Calculated properties

Within r²SCAN+U, Cd2CoNa3O6 [C2/m] is found to have an energy above the convex hull of 66 meV per atom and a calculated density of 5.28 g/cm3.
Within r²SCAN+rVV10, As2Ba3Pd [Pnma] is found to have an energy above the convex hull of 2 meV per atom, a cohesive energy E_c of 4.07 eV per atom and a calculated density of 5.91 g/cm3.
CrLi4O6Pd [C2] was studied in r2SCAN, where its energy above the convex hull equals 50 meV per atom, its cohesive energy E_c equals 4.41 eV per atom and its calculated density equals 4.49 g/cm3.
Cl5NbRb2S [I4mm] was studied in r²SCAN+rVV10, where its energy above the convex hull equals 0.0 meV per atom, its cohesive energy E_c equals 3.89 eV per atom and its calculated density equals 3.20 g/cm3.
Within r²SCAN+rVV10, Cs2I6K3Na [C2/m] is found to have an energy above the convex hull of 44 meV per atom, a cohesive energy E_c of 2.83 eV per atom, a calculated density of 3.52 g/cm3 and a ΔH_f (incl. SOC) of -1.635 eV per atom.
Within r²SCAN+rVV10, C18H16N2O [P-1] is found to have an energy above the convex hull of 209 meV per atom, a cohesive energy E_c of 5.12 eV per atom and a calculated density of 1.39 g/cm3.
Within r2SCAN, CdS4Sc2 [Fd-3m] is found to have an energy above the convex hull of 0.0 meV per atom, a cohesive energy E_c of 4.81 eV per atom and a calculated density of 3.51 g/cm3.
Within r²SCAN+U, CeCl6In2Na [C2/m] is found to have an energy above the convex hull of 37 meV per atom and a calculated density of 3.29 g/cm3.
C18H18Cl2F4N2Pd [P-1] was studied in r²SCAN+rVV10, where its energy above the convex hull equals 235 meV per atom, its cohesive energy E_c equals 4.77 eV per atom and its calculated density equals 1.85 g/cm3.
MgO2Rb2 [Ibam] was studied in r2SCAN, where its energy above the convex hull equals 3 meV per atom, its cohesive energy E_c equals 3.60 eV per atom and its calculated density equals 3.98 g/cm3.
Within r²SCAN+rVV10, Cl6CsMgY [P312] is found to have an energy above the convex hull of 40 meV per atom, a cohesive energy E_c of 4.13 eV per atom and a calculated density of 2.57 g/cm3.
Within r²SCAN+U, CrF6Pd [P-1] is found to have an energy above the convex hull of 42 meV per atom and a calculated density of 4.72 g/cm3.